Calculated properties

| crystal | symmetry | theory | remark | result |
|---|---|---|---|---|
| Ba2Ca(BO3)2 | R-3m | DFT (r2SCAN) | - | vibrational free energy (50 K) 82 meV/atom; vibrational free energy (100 K) 80 meV/atom; vibrational free energy (200 K) 68 meV/atom; vibrational free energy (298 K) 49 meV/atom; vibrational free energy (600 K) -41 meV/atom; vibrational free energy (1000 K) -213 meV/atom |
| MgZrZn | P4/nmm | hybrid DFT (HSE06) | - | density of states within about 0.2 eV of the Fermi level 0.484 states/eV per atom |
| Sm2Mn12P7 | P-6 | DFT (r2SCAN) | - | states at the Fermi level per eV per atom of its element (Sm 5d) 0.48; states at the Fermi level per eV per atom of its element (Mn 3d) 0.65; states at the Fermi level per eV per atom of its element (P 3p) 0.093 |
| strontium metatantalate (SrTa2O6) | Pbcn | DFT (r2SCAN) | - | density 7.49 g/cm³; energy above competing phases 41 meV/atom; cohesive energy 7.12 eV/atom |
| HgTaO3 | P41212 | DFT (PBEsol) | - | formation energy -2.12 eV/atom |
| Rh5Pt2 | I4/mmm | DFT (r2SCAN) | - | bulk modulus 280 GPa |
| non-crystalline Ta0.52Bi0.35Ge0.13O2.08 | - | r2SCAN+rVV10 | a learned potential made the glass | harmonic heat capacity (500 K) 0.327 J/(g K); harmonic heat capacity (600 K) 0.338 J/(g K) |
| FeBiO3 | Pm-3m | PBEsol+DMFT | not the ground state | largest lasting moment of a d shell in the paramagnet 4.540 μB; largest instantaneous moment of a d shell 4.584 μB |